Calculated properties

[PET-OMAD-S (machine-learned potential)] CuAu-ordered AlGaN2: polycrystalline shear modulus in the Voigt-Reuss-Hill approximation = 106.7 GPa, Young's modulus (Voigt–Reuss–Hill average) = 269.1 GPa, single-crystal elastic constant C11 = 362.6 GPa, single-crystal elastic constant C12 = 57.94 GPa, single-crystal elastic constant C13 = 146.0 GPa, single-crystal elastic constant C33 = 269.0 GPa
[PBEsol] SnSr2 in No. 62: polycrystalline shear modulus in the Voigt-Reuss-Hill approximation = 14.71 GPa, Young's modulus (Voigt–Reuss–Hill average) = 36.99 GPa, Poisson's ratio (Voigt–Reuss–Hill average) = 0.258, polycrystalline longitudinal elastic wave velocity v_l = 3.184 km s⁻¹, v_t (polycrystal) = 1.819 km s⁻¹, θ_D^el = 181.3 K
[PBEsol] ordered chalcopyrite SnZnP2: polycrystalline shear modulus in the Voigt-Reuss-Hill approximation = 40.68 GPa, Young's modulus (Voigt–Reuss–Hill average) = 102.9 GPa, single-crystal elastic constant C11 = 108.1 GPa, single-crystal elastic constant C12 = 55.02 GPa, single-crystal elastic constant C13 = 54.83 GPa
[PBEsol] Rb2ClF in No. 123: polycrystalline shear modulus in the Voigt-Reuss-Hill approximation = 10.16 GPa, Young's modulus (Voigt–Reuss–Hill average) = 25.98 GPa, maximum zone-centre vibrational frequency of the computational cell = 173.8 cm-1, Poisson's ratio (Voigt–Reuss–Hill average) = 0.279, polycrystalline longitudinal elastic wave velocity v_l = 3.246 km s⁻¹, v_t (polycrystal) = 1.798 km s⁻¹